Simulation summary

With r2SCAN+rVV10, we obtain for Fr5PuO6 (space group C2/m) an effective density of valence states at 300 K of 1.3e+20 per cm³, a distance to the next valence band of its spin of 0.00 eV and a distance to the valence top of the other spin of 0.04 eV.

With r²SCAN, we obtain for rubidium potassium osmium oxide (Rb3K2OsO6) (space group C2/m) an effective density of valence states at 300 K of 7.6e+20 per cm³, a distance to the next valence band of its spin of 1.68 eV and a distance to the valence top of the other spin of 1.45 eV.

Calculations on PbPu(HF2)2F4 (space group C2/m) with r²SCAN yield an effective density of valence states at 300 K of 3.9e+20 per cm³, a distance to the next valence band of its spin of 0.33 eV and a distance to the valence top of the other spin of 0.85 eV.

Calculations on barium mercury nickel fluoride (BaHgNiF6) (space group P-31c) with r2SCAN+U yield an effective density of valence states at 300 K of 4.3e+21 per cm³, a distance to the next valence band of its spin of 0.00 eV and a distance to the valence top of the other spin of 0.07 eV.

Calculations on sodium vanadium bromide (Na6VBr8) (space group Fm-3m) with r2SCAN+U+rVV10 yield an effective density of valence states at 300 K of 1.7e+21 per cm³, a distance to the next valence band of its spin of 0.00 eV and a distance to the valence top of the other spin of 1.63 eV.

Calculations on K2PuO4(O2) (space group C2/m) with r²SCAN yield an effective density of valence states at 300 K of 2.5e+20 per cm³, a distance to the next valence band of its spin of 0.50 eV and a distance to the valence top of the other spin of 0.20 eV.

Calculations on cesium manganese oxide (CsMn2O4) (space group Pmmn) with r2SCAN+U yield an effective density of valence states at 300 K of 8.2e+19 per cm³, a distance to the next valence band of its spin of 0.00 eV and a distance to the valence top of the other spin of 1.59 eV.

Calculations on C18H20CuN6O8 (space group P-1) with r2SCAN+rVV10 yield an effective density of valence states at 300 K of 6.3e+20 per cm³, a distance to the next valence band of its spin of 0.70 eV and a distance to the valence top of the other spin of 0.58 eV.

Calculations on magnesium vanadium oxide (MgV2O4) (space group P1) with r2SCAN+U yield an effective density of valence states at 300 K of 6.5e+20 per cm³, a distance to the next valence band of its spin of 0.01 eV and a distance to the valence top of the other spin of 0.10 eV.

Calculations on silver magnesium tungsten oxide (AgMg2WO6) (space group P1) with r²SCAN yield an effective density of valence states at 300 K of 5.6e+19 per cm³, a distance to the next valence band of its spin of 0.38 eV and a distance to the valence top of the other spin of 0.05 eV.

With r²SCAN, we obtain for potassium plutonium oxide (K2PuO3) (space group C2/m) an effective density of valence states at 300 K of 2.1e+20 per cm³, a distance to the next valence band of its spin of 0.15 eV and a distance to the valence top of the other spin of 2.06 eV.

With r²SCAN, we obtain for silver copper indium fluoride (AgCu2InF8) (space group I-4) an effective density of valence states at 300 K of 1.1e+21 per cm³, a distance to the next valence band of its spin of 0.39 eV and a distance to the valence top of the other spin of 0.11 eV.

With r²SCAN, we obtain for thallium gadolinium molybdenum oxide (TlGdMo2O8) (space group P-3m1) an effective density of valence states at 300 K of 7.4e+19 per cm³, a distance to the next valence band of its spin of 0.27 eV and a distance to the valence top of the other spin of 0.07 eV.

Calculations on V2O3F (space group Amm2) with r2SCAN+U yield an effective density of valence states at 300 K of 5.5e+19 per cm³, a distance to the next valence band of its spin of 0.02 eV and a distance to the valence top of the other spin of 1.84 eV.

Calculations on NaEuPO4 (space group Cmcm) with r²SCAN yield an effective density of valence states at 300 K of 1.3e+21 per cm³ and a distance to the next valence band of its spin of 0.00 eV.

Calculations on cesium yttrium plutonium telluride (Cs3Y2PuTe6) (space group C2/m) with r2SCAN+rVV10 yield an effective density of valence states at 300 K of 8.7e+18 per cm³, a distance to the next valence band of its spin of 0.11 eV and a distance to the valence top of the other spin of 0.44 eV.

Calculations on copper magnesium manganese oxide (CuMgMn3O8) (space group C2/m) with r2SCAN+U yield an effective density of valence states at 300 K of 9.3e+19 per cm³, a distance to the next valence band of its spin of 1.05 eV and a distance to the valence top of the other spin of 0.39 eV.

With r²SCAN, we obtain for LaCeSe2F2 (space group P4mm) an effective density of valence states at 300 K of 2.6e+20 per cm³, a distance to the next valence band of its spin of 0.96 eV and a distance to the valence top of the other spin of 0.94 eV.

Calculations on cadmium manganese plutonium oxide (Cd2MnPuO6) (space group R-3) with r2SCAN+U yield an effective density of valence states at 300 K of 1.8e+19 per cm³, a distance to the next valence band of its spin of 0.13 eV and a distance to the valence top of the other spin of 1.47 eV.

Calculations on cesium radium nickel fluoride (CsRa2Ni2F9) (space group R3m) with r2SCAN+U yield an effective density of valence states at 300 K of 2.1e+21 per cm³, a distance to the next valence band of its spin of 0.00 eV and a distance to the valence top of the other spin of 0.07 eV.

With r2SCAN+U, we obtain for lithium chromium vanadium oxide (Li2CrVO4) (space group P2/m) an effective density of valence states at 300 K of 9e+19 per cm³, a distance to the next valence band of its spin of 0.19 eV and a distance to the valence top of the other spin of 0.72 eV.

With r2SCAN+rVV10, we obtain for RbHgNpTe3 (space group Cmcm) an effective density of valence states at 300 K of 1.9e+19 per cm³, a distance to the next valence band of its spin of 0.00 eV and a distance to the valence top of the other spin of 0.87 eV.

With r2SCAN+U, we obtain for WP3O9 (space group Cc) an effective density of valence states at 300 K of 2.5e+20 per cm³, a distance to the next valence band of its spin of 0.00 eV and a distance to the valence top of the other spin of 2.68 eV.

Calculations on Gd3AcV4O16 (space group C222) with r²SCAN yield an effective density of valence states at 300 K of 8.7e+20 per cm³, a distance to the next valence band of its spin of 0.00 eV and a distance to the valence top of the other spin of 0.01 eV.